Computed values

r2SCAN meta-GGA gives a (010)-oriented double perovskite La2MnNiO6 surface (P21/c) (8.1 Å film) a magnetic moment of 0.5 Bohr magnetons per atom.

HSE06 hybrid DFT gives Cs2MgGe4 (Imm2) a magnetic moment of 0.0 Bohr magnetons per atom.

r2SCAN+U gives NiScO3 (P21/c) a magnetic moment of 0.2 Bohr magnetons per atom.

r2SCAN+U gives Ni2Mn3O8 (C2/m) a magnetic moment of 0.4 Bohr magnetons per atom.

HSE12 gives EuPdP (P63/mmc) a magnetic moment of 2.3 Bohr magnetons per atom.

r2SCAN meta-GGA predicts that Ca6TiO8 (Fm-3m) has a magnetic moment of 0.0 Bohr magnetons per atom.

r2SCAN+U gives Mn2O(AsO4) (Pnnm) a magnetic moment of 0.0 Bohr magnetons per atom.

r2SCAN meta-GGA predicts that Gd3(BO3)S3 (P-1) has a magnetic moment of 0.0 Bohr magnetons per atom.

vdW-DF3-opt2 predicts that Co2Si (Pnma) has a magnetic moment of 0.1 Bohr magnetons per atom.

r2SCAN meta-GGA gives GeSi3 (C2221) a magnetic moment of 0.0 Bohr magnetons per atom.

r2SCAN meta-GGA gives a (11-20)-oriented FeCo3Pd2 surface (P3m1) (6.5 Å film) a magnetic moment of 1.6 Bohr magnetons per atom.

r2SCAN meta-GGA gives Sr3Mg2Al9 (Immm) a magnetic moment of 0.0 Bohr magnetons per atom.

r2SCAN+rVV10 gives YO(OH) (P21/m) a magnetic moment of 0.0 Bohr magnetons per atom.

r2SCAN meta-GGA gives LaNiPt2 (R-3m) a magnetic moment of 0.1 Bohr magnetons per atom.

r2SCAN meta-GGA gives AlFeNi2C (P4/mmm) a magnetic moment of 0.3 Bohr magnetons per atom.

r2SCAN+rVV10 gives AuIn24As7Se48 (P1) a magnetic moment of 0.0 Bohr magnetons per atom.

r2SCAN meta-GGA gives hexagonal Ga2S3 (P61) a magnetic moment of 0.0 Bohr magnetons per atom.

r2SCAN+rVV10 gives Cs4SrCdTe4 (I222) a magnetic moment of 0.0 Bohr magnetons per atom.

r2SCAN+rVV10 predicts that Ag4Se (P21) has a magnetic moment of 0.0 Bohr magnetons per atom.

LDA (VWN) gives Na2LiFeH6 (Fm-3m) (remark: doubtful: the run may have ended in a false, metastable or unconverged electronic or spin state) a magnetic moment of 0.0 Bohr magnetons per atom.

r2SCAN+rVV10 gives RbGdTe4 (P4/nbm) a magnetic moment of 0.0 Bohr magnetons per atom.

r2SCAN meta-GGA gives Ra2UO3N (Immm) a magnetic moment of 0.0 Bohr magnetons per atom.

r2SCAN+U predicts that Na2Mn3Cl8 (R-3m) has a magnetic moment of 0.0 Bohr magnetons per atom.

r2SCAN+U gives CoFe3Cr2(PO4)6 (R3) a magnetic moment of 0.0 Bohr magnetons per atom.